Calculations on NdP₃O₉ (C222₁, orthorhombic) with r²SCAN yield a conventional cell volume (52 atoms) of 702.0 Å³ and a volume per atom of 13.50 Å³. Calculations on HfTiV₂O₈ (P2, monoclinic) with GGA-PBE yield a unit cell volume of 143.7 Å³ and a number of formula units Z of 1. Calculations on Bi₃NbO₅ (P1̄, triclinic) with r2SCAN+rVV10 yield a volume of the conventional unit cell of 1232 Å³ and a number of atoms in the cell of 72. Calculations on rutile (TiO₂) with GGA-PBE yield a unit cell volume of 63.95 Å³ and a number of atoms in the cell of 6.